Calculations on trigonal V$_{2}$Mo$_{3}$O$_{14}$ (P3) with r2SCAN+rVV10 yield a net moment per formula unit of 0.00 μB. With HSE06 hybrid DFT, we obtain for orthorhombic SrTcO$_{3}$ (Pnma) a net moment per formula unit of 0.00 μB.